crystal, symmetry, system, theory, remark, result
MgIn3Ga2O8 (magnesium indium gallium oxide), Imm2, -, BLYP, doubtful: it includes the strain energy of another functional's geometry, E_f -1.75 eV atom⁻¹
CaPd3Au2 intermetallic, P6/mmm, "Sr_Ca, 1-in-6 replacement", r²SCAN, -, energy of substitution -0.21 eV
CuAuSi (copper gold silicide), Fmmm, -, r²SCAN, -, 450 nm reflectance 58 %; 550 nm reflectance 61 %; 633 nm reflectance 60 %; 650 nm reflectance 61 %
FrCuF4 (francium copper fluoride), P4/mbm, -, r2SCAN shifted to the HSE06 gap, -, direct absorption onset at α = 1 μm⁻¹ 3.81 eV; calculated absorption onset energy minus bandgap 0.13 eV; direct absorption onset at α = 10 μm⁻¹ 3.81 eV; direct contribution to the absorption coefficient at 589 nm 0.00 per μm; theoretical maximum power conversion efficiency of a 0.5 μm thick solar cell from direct absorption 0.2 %